Within r²SCAN+rVV10, Rb2(O2)2Cl in P4_2/mnm is found to have a calculated whole band gap of the insulating spin of 5.11 eV. Within DFT (r2SCAN), KCu2SnF8 in P-1 is found to have a calculated whole band gap of the insulating spin of 2.20 eV. Within r²SCAN+U, AgCuPd2F8 in C2/m is found to have a calculated whole band gap of the insulating spin of 0.71 eV. Within DFT (r2SCAN), K6ZnF12 in R-3 is found to have a calculated whole band gap of the insulating spin of 6.85 eV. Within DFT (r2SCAN), Ba2CdRuO6 in C2/m is found to have a calculated whole band gap of the insulating spin of 1.49 eV. NaPu3Br8 in R-3m was studied in r²SCAN+rVV10, where its calculated whole band gap of the insulating spin equals 5.11 eV. Ba2MgOsO6 in Fm-3m was studied in DFT (r2SCAN), where its calculated whole band gap of the insulating spin equals 1.86 eV. Na3Sr2PdO6 in C2/m was studied in DFT (r2SCAN), where its calculated whole band gap of the insulating spin equals 2.09 eV.